Simulation summary

r2SCAN meta-GGA run on BaMg₂S₃ [Immm], at T = 300 K finished: median mean free path Λ of thermal energy carriers = 7.6 nm, median group velocity vg of the heat carriers = 2.7 km s⁻¹, κ-weighted median phonon relaxation time = 3.8 ps
HSE06 hybrid DFT run on anatase TiO2 [I41/amd], Mg on Ti's site next to interstitial H (remark: the host may rearrange around Mg_Ti–H_i(+2); the host may rearrange around Mg_Ti(+1)) finished: E_bind ((Mg_Ti-Hᵢ)[+2] from Mg_Ti[+1] + Hᵢ[+1], energy released on pairing) = 0.16 eV
HSE06 hybrid DFT run on GdYO2Se [P3m1] finished: calculated bandgap = 3.20 eV
r2SCAN+rVV10 run on SrAl2Te4 [I422] finished: average Sr vibrational frequency ωav = 83 cm^-1, average Al vibrational frequency ωav = 280 cm^-1, average Te vibrational frequency ωav = 98 cm^-1
r2SCAN meta-GGA run on alpha-LiAlO2 [R-3m] finished: elastic shear modulus = 115 GPa, modulus of elasticity = 278 GPa
HSE06 hybrid DFT run on LiCdI₃ [C2/m] finished: calculated energy band gap of an isolated layer = 4.03 eV
r2SCAN meta-GGA run on Rb₂W₃O₉(TeO₃) [P31c] finished: phonon cutoff frequency = 976 cm^-1, phonon band centre = 351 cm^-1, first-moment Debye temperature = 674 K, largest phonon band gap = 110 cm^-1, ZPE = 65.4 meV per atom, isochoric specific heat capacity (298 K) = 0.329 J g⁻¹ K⁻¹
r2SCAN+rVV10 run on RbLuMnTe₃ [Cmcm] finished: DOS-weighted average of E − E_VBM over occupied Mn 3d states = -2.88 eV, number of 5s electrons per tellurium atom in filled states = 1.8, DOS-weighted average of E − E_VBM over occupied Te 5s states = -10.41 eV, number of 5p electrons per tellurium atom in filled states = 4.8, DOS-weighted average of E − E_VBM over occupied Te 5p states = -1.93 eV